Within HSEsol, nickel monoaluminide (No. 198) is found to have a volume of the conventional unit cell of 93.77 Å³ and a number of formula units Z of 4.
C2Cr3Os7 (No. 187) was studied in r²SCAN, where its volume of the conventional unit cell (12 atoms) equals 143.5 Å³ and its volume per atom equals 11.96 Å³.
Within r²SCAN, KS4SiYb (No. 4) is found to have a volume of the conventional unit cell (Z = 2) of 346.9 Å³ and a volume per atom of 24.78 Å³.
Within r²SCAN, GeHf3Si5 (No. 5) is found to have a volume of the conventional unit cell of 292.9 Å³ and a number of formula units Z of 2.
Within r²SCAN, CaGa2Ge2O8 (No. 2) is found to have a volume of the conventional unit cell of 163.7 Å³ and a number of formula units Z of 1.
Within r2SCAN+SOC, CMo3N3Nb (No. 156) is found to have a volume of the conventional unit cell of 82.37 Å³ and a number of atoms in the cell of 8.
Within r2SCAN+rVV10, Rh7Si6Te8 (No. 14) is found to have a volume of the conventional unit cell (Z = 2) of 819.4 Å³.
GaAlNSb (P3m1) was studied in SevenNet-l3i5 (machine-learned potential), where its volume of the conventional unit cell equals 142.0 Å³ and its number of formula units Z equals 2.
Within rev-vdW-DF2, AsB2In2Sb3 (No. 8) is found to have a volume of the conventional unit cell of 394.1 Å³ and a number of atoms in the cell of 16.
CdMgSTe4Zn3 (No. 8) was studied in MACE-MPA-0 (machine-learned potential), where its volume of the conventional unit cell (20 atoms) equals 597.0 Å³ and its volume per atom equals 29.85 Å³.
rock salt yttrium monosulfide (No. 225) was studied in PBEsol+SOC, where its volume of the conventional unit cell (8 atoms) equals 162.8 Å³.
Within r2SCANh, Nb8O32Y7Zr (No. 1) is found to have a volume of the conventional unit cell of 578.9 Å³ and a number of formula units Z of 1.
Within r2SCAN+rVV10, FrNa2NbSe4 (No. 121) is found to have a volume of the conventional unit cell (Z = 2) of 530.1 Å³.
sodium azide (No. 205) was studied in r²SCAN, where its volume of the conventional unit cell (Z = 4) equals 219.4 Å³.
O2PbSSn (No. 107) was studied in GGA-PBEsol, where its volume of the conventional unit cell (Z = 2) equals 167.0 Å³.
Within PET-MAD-S 1.6+D3(BJ) (machine-learned potential), AsSbSeTe2 (R3m) is found to have a volume of the conventional unit cell (hexagonal axes, 15 atoms) of 430.3 Å³.
Within HSE06, O8SiTe2 (No. 13) is found to have a volume of the conventional unit cell of 284.2 Å³ and a number of formula units Z of 2.
scandium monoxide (No. 166) was studied in r²SCAN, where its volume of the conventional unit cell (hexagonal axes) equals 170.6 Å³ and its number of formula units Z equals 6.
BeCdSSe (No. 156) was studied in optB86b-vdW, where its volume of the conventional unit cell (12 atoms) equals 253.7 Å³.
Cu3Te (No. 221) was studied in CHGNet 0.3.0 (machine-learned potential), where its volume of the conventional unit cell equals 61.42 Å³ and its number of formula units Z equals 1.
Al5NbTi2 (No. 47) was studied in vdW-DF-cx, where its volume of the conventional unit cell equals 127.2 Å³ and its number of atoms in the cell equals 8.
Within r²SCAN, Na7Bi3O10 (C2) is found to have a volume of the conventional unit cell of 538.0 Å³ and a number of formula units Z of 2.
Co2Ge4NiPt (No. 6) was studied in LDA, where its volume of the conventional unit cell equals 107.9 Å³ and its number of atoms in the cell equals 8.
β-cobalt was studied in LDA, where its volume of the conventional unit cell (4 atoms) equals 40.41 Å³ and its volume per atom equals 10.10 Å³.
CdHgSe3Zn (No. 8) was studied in r²SCAN, where its volume of the conventional unit cell (24 atoms) equals 646.7 Å³.
BaCa3Te2Se2 (P4/nmm) was studied in r2SCAN+rVV10, where its volume of the conventional unit cell equals 506.4 Å³, its number of atoms in the cell equals 16 and its volume per atom equals 31.65 Å³.
Au3In (No. 221) was studied in mBEEF, where its volume of the conventional unit cell equals 71.49 Å³ and its number of formula units Z equals 1.
NOS2Y3 (No. 12) was studied in HSE06, where its volume of the conventional unit cell (28 atoms) equals 540.4 Å³.
Within r²SCAN, Ag2Au2Sn (No. 127) is found to have a volume of the conventional unit cell of 195.7 Å³ and a number of atoms in the cell of 10.
Within GGA-PBEsol, MoN4WZn2 (No. 187) is found to have a volume of the conventional unit cell of 77.57 Å³ and a number of atoms in the cell of 8.
Within r2SCAN+rVV10, AlSiO(OH)5 (P1) is found to have a volume of the conventional unit cell of 85.67 Å³ and a number of formula units Z of 1.
Within GGA-PBEsol, Mn2AlB2 MAB phase (Cmmm) is found to have a volume of the conventional unit cell of 89.04 Å³, a number of formula units Z of 2 and a volume per atom of 8.904 Å³.